First-principles data

hexagonal ordered Sr₀.₅Ca₀.₅Au₂ (P6/mmm)
functional: DFT-r2SCAN
number of electrons in occupied 5d states per Au atom: 9.8
mean energy of the filled gold 5d states measured from the Fermi level: -4.46 eV

RhSi2 (Cmce), neutral Si interstitial, 48-atom cell, Si-rich
functional: MACE-MPA-0 (machine-learned potential)
energy of formation: 1.3 eV

Li3BN2 (P21/c), at 300 K
functional: DFT-r2SCAN
lattice thermal conductivity (k_L): 2.7 W/(m·K)
lattice thermal conductivity without isotope scattering: 2.8 W/(m·K)
phonon thermal conductivity for a grain size of 100 nm: 2.4 W/(m·K)
phonon thermal diffusivity D_ph: 0.91 mm²/s
isochoric heat capacity Cv: 3.00 MJ/(m³ K)
heat-capacity-weighted anharmonic linewidth-to-frequency ratio in percent: 4.8

tetragonal NbNiGe (I4/mmm)
functional: DFT-r2SCAN
orbital-resolved DOS at E_F for Nb 4d (eV⁻¹ per Nb atom): 0.58
orbital-resolved DOS at E_F for Ni 3d (eV⁻¹ per Ni atom): 0.29
orbital-resolved DOS at E_F for Ge 4s (eV⁻¹ per Ge atom): 0.014
orbital-resolved DOS at E_F for Ge 4p (eV⁻¹ per Ge atom): 0.052

hexagonal Ba₅Cr₃O₁₂F (P6₃)
functional: r²SCAN+U and HSE06
high-frequency dielectric constant: 3.26
refractive index: 1.81
linear birefringence: 0.022
below-gap reflectance: 0.082
electronic part of the polarisability (α_el): 37.8 Å³ per formula unit
frequency of the highest polar LO mode: 890 cm-1

LiMnNiGe (F-43m)
functional: DFT-r2SCAN
computed band gap of the insulating spin channel: 1.03 eV

orthorhombic Ba₃Cu₂O₅ (Immm), temperature: 300 K
functional: DFT-r2SCAN
cutoff frequency for 50% of the phonon heat transport: 52 cm-1
cutoff frequency for 90% of the phonon heat transport: 177 cm-1

tetragonal Ta₂Al (I4/mmm)
functional: DFT (LDA)
remark: doubtful: it includes the strain energy of another functional's geometry
ΔE_f: -0.1 eV per atom
measured: Ta2Al (P42/mnm): formation enthalpy -34.2 kJ/mol, or -0.118 eV/atom (298 K, Knudsen effusion mass spectrometry)

monoclinic YWN₃ (C2/m)
functional: DFT-HSE06
computed minimum direct energy gap: 1.58 eV
computed SOC-corrected band gap: 1.39 eV
computed minimum vertical band gap in the presence of SOC: 1.57 eV

hexagonal Hf₃Zr₃VBi₂ (P6̄2m)
functional: DFT-r2SCAN
V local moment: 0.88 μ_B

orthorhombic CrOBr (Pmmn)
functional: r²SCAN+U+rVV10
ΔE_f: -1.7 eV per atom

monoclinic LiBeN (P2₁/c)
functional: DFT-r2SCAN
number of electrons in occupied 2p states per N atom: 4.5
normalized first moment of the occupied N 2p projected density of states about the VBM: -2.13 eV

monoclinic La₂Ir₂Al₃ (C2/m)
functional: DFT-r2SCAN
elastic stiffness constant C46: 4.3 GPa

CuAu-I ordered InGaAs2 (P-4m2), Be on Ga's site next to a vacancy of Ga, an ordered alloy
functional: DFT-HSE06
remark: Be_Ga–v_Ga(-1) can rearrange into a lower defect; Be_Ga–v_Ga can rearrange into a lower defect
spin magnetic moment in the -1 charge state: 1 μ_B

rhombohedral Zr₂Mn₃Ga (R3̄m)
functional: DFT-r2SCAN
net magnetic moment μ: 0.0 Bohr magnetons per atom

monoclinic Ba₂BiNbO₆ (C2/m)
functional: DFT-r2SCAN
remark: doubtful
harmonic average of the effective mass of holes over crystal directions: 0.390 m_e

cubic AgPdTe (F4̄3m)
functional: DFT-r2SCAN
interband ε_2 at 0.5 eV: 10
interband ε_2 at 0.75 eV: 15
interband ε_2 at 1 eV: 16
interband ε_2 at 1.25 eV: 11
interband ε_2 at 1.5 eV: 3.9
interband ε_2 at 2 eV: 2.1

monoclinic BaGa₂Ge₂O₈ (P2₁/c), at the r2SCAN+D4 geometry
functional: DFT-r2SCAN
remark: of the electrons alone, at long wavelengths
refractive index: 1.70
linear birefringence: 0.0226

triclinic ordered In₀.₂₅Ga₁.₇₅O₃ (P1̄), temperature: 300 K
functional: DFT-r2SCAN
median free path of the heat carriers: 100 nm
median speed of heat-carrying phonons: 3.4 km s⁻¹
median lifetime of heat-carrying phonons: 24 ps

orthorhombic SrBiO₂Br (Cmcm)
functional: r²SCAN shifted to the HSE06 gap + spin-orbit coupling
E_onset (direct absorption, α = 1/μm): 4.47 eV
computed offset of the absorption onset above the band gap: 0.45 eV
E_onset (direct absorption, α = 10/μm): 4.74 eV
direct optical absorption coefficient α at λ = 589 nm: 0.00 per μm
ideal solar cell efficiency for a 0.5 μm thick absorber with direct absorption only: 0.0 %

trigonal TlBiVI₆ (P312)
functional: r²SCAN+U+rVV10
avg. spin mag. moment per V (own + induced): 3 μ_B

rhombohedral CuAlO₂(011̄2) with a rhombohedral Cs₂O(101̄4) overlayer
functional: r²SCAN+rVV10
work per unit area to separate the interface into two free surfaces: 0.88 J m-2
shortest nearest-neighbor distance across the interface: 1.76 Å
interface dipole potential: -2.87 eV

CaAg11Zn (C2/m)
functional: DFT-r2SCAN
ε_1 at 633 nm: -18
imaginary part of the dielectric function at 633 nm: 5.8

CsHSO4 (P21/c)
functional: DFT-r2SCAN
electron DOS mass m_de: 0.50 m_e
effective density of states at the conduction band edge at 300 K: 8.9e+18 per cm³
energy separation between the two lowest conduction bands: 1.42 eV
hole density-of-states effective mass: 32 m_e
N_V (300 K): 4.5e+21 per cm³
energy separation ΔE to the next valence band: 0.00 eV